With r2SCAN meta-GGA, we obtain for Ni3CoO4 [R-3m] a mass per unit volume of 6.80 g cm⁻³, an energy above the convex hull of competing phases of 32 meV per atom and a cohesive energy per atom of 4.90 eV per atom.

With DFT (PBEsol), we obtain for Sr2Au3Ge5 [Ibam] an average linear CTE at room temperature from full quasi-harmonic PBEsol calculations of 18.5 ppm/K and a proportion of the expansion from γ > 0 modes offset by γ < 0 modes at room temperature in PBEsol of 4 %.

With r2SCAN meta-GGA, we obtain for wurtzite MnO a mass per unit volume of 4.58 g cm⁻³, an energy above the convex hull of competing phases of -81 meV per atom and a cohesive energy per atom of 4.94 eV per atom. When MnO (Fm-3m) is measured, the density is 5.4 g/cm³ (298 K) and the cohesive energy is 915.1 kJ/mol (enthalpy of atomisation at 298 K).

With PET-OMAD, we obtain for TcRuAl2 [Fm-3m] a thermal pressure coefficient at room temperature from a machine-learning potential of 5.71 MPa/K.